Compound  Symmetry  Method  N(EF) including spin-orbit coupling [per eV per atom]
Np3GaNa4S8  R-3m  DFT (r2SCAN)  0.34